DFT results

Formula, Space group, Method, Unit cell volume [Å³], Number of atoms in the cell, Volume per atom [Å³]
InGa2Al2As5, #8, DFT-PBE, 494.6, 20, 24.73